Computed values

crystal  space group  method  result
Co2GeSc5  I4/mcm  r2SCAN  hull distance 74 meV atom⁻¹; cohesive energy E_c 4.56 eV per atom; density of states at the Fermi level 0.77 per eV per atom; unenhanced Sommerfeld coefficient γ 14.64 mJ/(mol K²); D_calc 4.51 g/cm3
La6ScMg5  Cmmm  r2SCAN  hull distance 28 meV atom⁻¹; cohesive energy E_c 3.09 eV per atom; density of states at the Fermi level 1.03 per eV per atom; unenhanced Sommerfeld coefficient γ 29.2 mJ/(mol K²); D_calc 4.39 g/cm3
N3Sc2Ti2  C2/m  r2SCAN  hull distance 41 meV atom⁻¹; cohesive energy E_c 6.37 eV per atom; density of states at the Fermi level 0.38 per eV per atom; unenhanced Sommerfeld coefficient γ 6.30 mJ/(mol K²); D_calc 4.50 g/cm3
ZrRhIrCu  Pmmm  r2SCAN  hull distance 27 meV atom⁻¹; cohesive energy E_c 6.16 eV per atom; density of states at the Fermi level 0.83 per eV per atom; unenhanced Sommerfeld coefficient γ 7.88 mJ/(mol K²); D_calc 12.54 g/cm3; ΔE_f with SOC -0.614 eV per atom
AuCo2Te4  Fd-3m  r2SCAN  hull distance 0.0 meV atom⁻¹; cohesive energy E_c 3.29 eV per atom; density of states at the Fermi level 0.32 per eV per atom; unenhanced Sommerfeld coefficient γ 5.25 mJ/(mol K²); D_calc 8.44 g/cm3; ΔE_f with SOC -0.150 eV per atom
CuNi2O4  Fd-3m  r2SCAN+U  hull distance 28 meV atom⁻¹; density of states at the Fermi level 0.63 per eV per atom; unenhanced Sommerfeld coefficient γ 10.36 mJ/(mol K²); D_calc 5.98 g/cm3
Cu3Mn3O16Te2  Cm  r2SCAN+U  hull distance 116 meV atom⁻¹; density of states at the Fermi level 0.13 per eV per atom; unenhanced Sommerfeld coefficient γ 7.4 mJ/(mol K²); D_calc 5.39 g/cm3; ΔE_f with SOC -1.154 eV per atom
Pd3Pt2Sr8  Cmmm  r2SCAN  hull distance 40 meV atom⁻¹; cohesive energy E_c 3.51 eV per atom; density of states at the Fermi level 0.15 per eV per atom; unenhanced Sommerfeld coefficient γ 4.7 mJ/(mol K²); D_calc 5.80 g/cm3; ΔE_f with SOC -0.568 eV per atom
NTi2ZnZr  P4/mmm  r2SCAN  hull distance 57 meV atom⁻¹; cohesive energy E_c 5.21 eV per atom; density of states at the Fermi level 0.47 per eV per atom; unenhanced Sommerfeld coefficient γ 5.55 mJ/(mol K²); D_calc 5.91 g/cm3
CaLa3Rh2Si6  P6/mmm  r2SCAN  hull distance 28 meV atom⁻¹; cohesive energy E_c 5.30 eV per atom; density of states at the Fermi level 0.33 per eV per atom; unenhanced Sommerfeld coefficient γ 9.5 mJ/(mol K²); D_calc 5.37 g/cm3
PdTa5  Cmmm  r2SCAN  hull distance 61 meV atom⁻¹; cohesive energy E_c 7.39 eV per atom; density of states at the Fermi level 0.86 per eV per atom; unenhanced Sommerfeld coefficient γ 12.12 mJ/(mol K²); D_calc 16.09 g/cm3; ΔE_f with SOC -0.078 eV per atom
GaGe2Ni8  Immm  r2SCAN  hull distance 46 meV atom⁻¹; cohesive energy E_c 4.57 eV per atom; density of states at the Fermi level 0.51 per eV per atom; unenhanced Sommerfeld coefficient γ 13.1 mJ/(mol K²); D_calc 8.93 g/cm3
CuPdSe4  C2/m  r2SCAN  hull distance 68 meV atom⁻¹; cohesive energy E_c 3.18 eV per atom; density of states at the Fermi level 0.37 per eV per atom; unenhanced Sommerfeld coefficient γ 5.28 mJ/(mol K²); D_calc 6.89 g/cm3
Co2NiZr  P4/mmm  r2SCAN  hull distance 125 meV atom⁻¹; cohesive energy E_c 5.11 eV per atom; density of states at the Fermi level 0.55 per eV per atom; unenhanced Sommerfeld coefficient γ 5.24 mJ/(mol K²); D_calc 8.54 g/cm3
S2Te3Y6Zn  C2/m  r2SCAN+rVV10  hull distance 20 meV atom⁻¹; cohesive energy E_c 5.09 eV per atom; density of states at the Fermi level 0.36 per eV per atom; unenhanced Sommerfeld coefficient γ 10.2 mJ/(mol K²); D_calc 5.65 g/cm3; ΔE_f with SOC -1.630 eV per atom
Ba2Au4Zn3Sn  P-4m2  r2SCAN  hull distance 33 meV atom⁻¹; cohesive energy E_c 3.11 eV per atom; density of states at the Fermi level 0.37 per eV per atom; unenhanced Sommerfeld coefficient γ 8.7 mJ/(mol K²); D_calc 9.73 g/cm3; ΔE_f with SOC -0.575 eV per atom
Ce3CrK3S8  R-3m  r2SCAN+rVV10  hull distance 68 meV atom⁻¹; cohesive energy E_c 4.79 eV per atom; density of states at the Fermi level 0.87 per eV per atom; unenhanced Sommerfeld coefficient γ 30.7 mJ/(mol K²); D_calc 3.41 g/cm3
Mg3S4Sc  I4/mmm  r2SCAN  hull distance 91 meV atom⁻¹; cohesive energy E_c 4.32 eV per atom; density of states at the Fermi level 0.31 per eV per atom; unenhanced Sommerfeld coefficient γ 5.84 mJ/(mol K²); D_calc 2.88 g/cm3
Np3O12Rb2Y  C2/m  r2SCAN  hull distance 55 meV atom⁻¹; cohesive energy E_c 5.86 eV per atom; density of states at the Fermi level 0.59 per eV per atom; unenhanced Sommerfeld coefficient γ 25.0 mJ/(mol K²); D_calc 5.69 g/cm3; ΔE_f with SOC -2.978 eV per atom
Al8Au3Y3  C2/m  r2SCAN  hull distance 50 meV atom⁻¹; cohesive energy E_c 4.30 eV per atom; density of states at the Fermi level 0.45 per eV per atom; unenhanced Sommerfeld coefficient γ 14.8 mJ/(mol K²); D_calc 6.70 g/cm3; ΔE_f with SOC -0.649 eV per atom
MnRh6Zn  P4/mmm  r2SCAN  hull distance 54 meV atom⁻¹; cohesive energy E_c 4.85 eV per atom; density of states at the Fermi level 1.03 per eV per atom; unenhanced Sommerfeld coefficient γ 19.36 mJ/(mol K²); D_calc 11.21 g/cm3
FePdSe4  C2/m  r2SCAN+rVV10  hull distance 55 meV atom⁻¹; cohesive energy E_c 3.64 eV per atom; density of states at the Fermi level 0.39 per eV per atom; unenhanced Sommerfeld coefficient γ 5.52 mJ/(mol K²); D_calc 6.72 g/cm3
Am6O12Pu  R-3  r2SCAN  hull distance 0.0 meV atom⁻¹; cohesive energy E_c 5.96 eV per atom; density of states at the Fermi level 0.55 per eV per atom; unenhanced Sommerfeld coefficient γ 24.5 mJ/(mol K²); D_calc 11.03 g/cm3; ΔE_f with SOC -3.348 eV per atom
AlMnV2  Immm  r2SCAN  hull distance 53 meV atom⁻¹; cohesive energy E_c 4.31 eV per atom; density of states at the Fermi level 0.85 per eV per atom; unenhanced Sommerfeld coefficient γ 8.00 mJ/(mol K²); D_calc 5.59 g/cm3